{"formula": "orthorhombic CrAsS3", "sg": "Pnma, orthorhombic", "case": "at T = 300 K", "xc": "r2SCAN+rVV10", "median vg of heat-carrying phonons along the direction of lowest κ [km s⁻¹]": 1.6, "median relaxation time of heat-carrying phonons along the lowest-κ direction [ps]": 30}
{"formula": "anti-bixbyite Zn3N2", "case": "p-type carriers", "xc": "r2SCAN+SOC", "remark": "The undoped crystal's own electrons and holes change the coefficient by 10 μV/K or more up to 10¹⁹ per cm³ at 300 K, up to 10²⁰ at 600 K and up to 10²⁰ at 900 K, and the second set's often at heavier doping and lower temperature too. Those values, of which some even have their sign reversed, hang on the gap, and on giving electrons and holes the same relaxation time. r2SCAN usually makes a gap too narrow. HSE06 gives these bands a gap of 0.93 eV", "absolute Seebeck coefficient S(T = 900 K) at doping level N = 1e+18 cm⁻³ [μV/K]": -72, "absolute Seebeck coefficient S(T = 900 K) at doping level N = 1e+19 cm⁻³ [μV/K]": -30, "absolute Seebeck coefficient S(T = 900 K) at doping level N = 1e+20 cm⁻³ [μV/K]": 264, "absolute Seebeck coefficient S(T = 900 K) at doping level N = 1e+21 cm⁻³ [μV/K]": 182}
{"formula": "GeV2O6", "sg": "P-1", "case": "(01-1) surface", "xc": "r2SCAN+U", "H adsorption energy at an anion site [eV]": -0.76}
{"formula": "NiPt4Al", "sg": "Cmmm", "xc": "r²SCAN", "volume per atom [Å3/atom]": 14.2}
{"formula": "tetragonal Cs2EuI4", "sg": "I4/mmm, tetragonal", "xc": "r2SCAN+rVV10", "europium site moment [Bohr magnetons]": 6.91}
{"formula": "orthorhombic YMg14Cu", "sg": "Amm2, orthorhombic", "xc": "r²SCAN", "product of resistivity and electron mean free path along the least favourable axis [×10⁻¹⁶ Ω m²]": 31.2}
{"formula": "Ag2CdGeS4", "sg": "Pmn21", "xc": "r²SCAN", "maximum electromechanical coupling coefficient k_t² [%]": 2.2, "d33,max [pC/N]": 9.0, "highest longitudinal piezoelectric stress constant [C m⁻²]": 0.44, "maximum effective transverse piezoelectric coefficient e31,f [C m⁻²]": 0.47, "g33,max [mV m/N]": 99.7, "maximum energy harvesting figure of merit e31,f²/ε [GPa]": 2.6}
{"formula": "NiV2O6", "sg": "C2/c", "case": "(110) surface, ending in O (out of VO2) over VO (out of VO2) and O, from the bulk band edges", "xc": "HSE", "E_vac − E_CBM [eV]": 5.60}
{"formula": "monoclinic CuNb13O33", "sg": "C2/m, monoclinic", "case": "(100) slab, outermost layer a half-occupied layer of O, subsurface Nb, O, a half-occupied layer of O, NbO, O, a half-occupied layer of O and NbO2, from the bulk band edges", "xc": "r²SCAN", "E_vac − E_CBM [eV]": 3.94}
{"formula": "rhombohedral LaPdAg2", "sg": "R3m, rhombohedral", "case": "constrained to the LaPdCu2 lattice", "xc": "GGA-PBEsol", "lowest zone-center optical phonon frequency (negative if imaginary) [cm^-1]": 96.53}
{"formula": "orthorhombic BiMnSn2Se5", "sg": "Cmc21, orthorhombic", "xc": "r2SCAN+rVV10", "main component Vzz of the EFG tensor at Bi [×10²¹ V/m²]": 6.44, "EFG asymmetry (Bi)": 0.65, "size of the Bi NMR quadrupolar coupling CQ [MHz]": 65.7, "highest Bi NQR frequency [MHz]": 10.6, "main component Vzz of the EFG tensor at Mn [×10²¹ V/m²]": -3.32, "EFG asymmetry (Mn)": 0.39}
{"formula": "tetragonal Pt4InP", "sg": "P4/mmm, tetragonal", "xc": "r²SCAN", "bulk elastic modulus [GPa]": 180}
{"formula": "amorphous Si62Ge24B14 oxide", "xc": "r2SCAN+rVV10", "remark": "a learned potential made the glass", "mass density (ρ) [g/cm3]": 2.564, "elastic modulus (E) [GPa]": 54.839, "average cation coordination number": 3.877, "average bond length d_avg [Å]": 1.625, "energy of formation [eV per atom]": -2.596}
{"formula": "hexagonal BaFeO3", "xc": "r2SCAN+U", "Ba 5p PDOS per atom integrated over occupied states": 5.9, "DOS-weighted average of E − EF over occupied Ba 5p states [eV]": -10.89, "Fe 3d PDOS per atom integrated over occupied states": 5.7, "DOS-weighted average of E − EF over occupied Fe 3d states [eV]": -6.23, "O 2p PDOS per atom integrated over occupied states": 5.1, "DOS-weighted average of E − EF over occupied O 2p states [eV]": -2.79}
{"formula": "orthorhombic Pd6AuCu2Sn3", "sg": "Pmmm, orthorhombic", "xc": "SevenNet-0 (machine-learned potential)", "Voigt–Reuss–Hill shear modulus [GPa]": 21.64, "Young's modulus E in the Hill approximation [GPa]": 61.56, "Voigt-Reuss-Hill Poisson ratio ν_VRH": 0.422, "longitudinal sound speed in the polycrystalline material [km s⁻¹]": 3.799, "S-wave velocity of the polycrystalline material [km s⁻¹]": 1.392, "Debye temperature derived from elastic moduli [K]": 185.4}
{"formula": "monoclinic Sc2Cr2Ge2C", "sg": "C2/m, monoclinic", "xc": "r²SCAN", "DOS at EF [per eV per atom]": 0.38}
{"formula": "pyrite-type SnO2", "xc": "r²SCAN", "maximum polar LO phonon wavenumber [cm^-1]": 693}
{"formula": "orthorhombic LaIrO3", "sg": "Pnma, orthorhombic", "xc": "r²SCAN", "average self-force constant of La [N/m]": 184, "average self-force constant of Ir [N/m]": 448, "average self-force constant of O [N/m]": 181}
{"formula": "HgAlTlSnBr4", "sg": "Cm", "xc": "HSEsol", "volume per atom [Å3/atom]": 30.9}
{"formula": "Pt12AuSb3", "sg": "P4/mmm", "case": "121Sb Mössbauer spectrum", "xc": "r²SCAN", "mean isomer shift δ with respect to InSb [mm/s]": 0.67}
{"formula": "WOBr4", "sg": "I4", "xc": "r²SCAN", "Kurtz–Perry effective second-harmonic generation coefficient dKP [pm/V]": 17.9, "largest nonlinear optical coefficient d with fundamental and second harmonic polarised in the same direction [pm/V]": 22.7, "Miller's ratio [pm/V]": 0.136}
{"formula": "orthorhombic La2Pt3Zn", "sg": "Fmmm, orthorhombic", "xc": "r²SCAN", "color coordinate L*": 73, "CIELAB a*": 1, "CIELAB yellow-blue coordinate b*": -2, "metric chroma C*ab": 3}
{"formula": "SrCu2SiS4", "sg": "I222", "xc": "r²SCAN", "size of the Cu NMR quadrupolar coupling CQ [MHz]": 46.0, "highest Cu NQR frequency [MHz]": 23.4, "main component Vzz of the EFG tensor at Si [×10²¹ V/m²]": 0.21, "EFG asymmetry (Si)": 0.72, "main component Vzz of the EFG tensor at S [×10²¹ V/m²]": 9.31, "EFG asymmetry (S)": 0.64}
{"formula": "monoclinic C9H18ClNO2", "sg": "P21, monoclinic", "xc": "r2SCAN+SOC", "VB spin splitting [meV]": 9, "conduction-band spin splitting Δc [meV]": 0.00}
{"formula": "orthorhombic Sr4AlRuO8", "sg": "Cmmm, orthorhombic", "case": "(010) slab, outermost layer 2 O, subsurface 2 Sr", "xc": "r²SCAN", "shift of the outer O atoms toward the vacuum, relative to the slab midplane [Å]": -0.01}
{"formula": "C15H21Br3", "sg": "R3", "xc": "HSE", "theoretical band gap [eV]": 4.48}
{"formula": "monoclinic Ag2CdGeTeSe3", "sg": "Cm, monoclinic", "case": "lithium dopant on a cadmium site (LiCd)", "xc": "r2SCAN+rVV10 with HSE06 band edges", "(0/-) charge transition level above the VBM [eV]": 0.03, "(0/-) charge transition level below the CBM [eV]": 0.66}
{"formula": "cubic K2LiAgF6", "sg": "Fm-3m, cubic", "xc": "r²SCAN", "ΔE to next VB (same spin) [eV]": 0.20}
{"formula": "hexagonal CdSe (10-10) covered by Bi2Se3 (0001)", "xc": "r2SCAN+rVV10 with HSE06 band edges", "valence-band offset (Bi2Se3 minus CdSe) [eV]": -0.17}
{"formula": "amorphous Zr90Ge5Te5 oxide", "xc": "r2SCAN+rVV10", "remark": "a learned potential made the glass; this method failed its lab check; its conductivities tend to be low", "harmonic Allen-Feldman heat conductivity at 300 K [W m-1 K-1]": 1.01, "α(300 K) [mm²/s]": 0.406}
{"formula": "Sr3CaTi4O12", "sg": "Pm", "xc": "GGA-PBEsol", "magnetic moment [μB per atom]": 0.00}
{"formula": "monoclinic ordered ZrSe0.75Te1.25", "sg": "Pm, monoclinic", "case": "2D slab, thickness 1 layer", "xc": "rVV10", "cleaving energy [J m⁻²]": 0.41}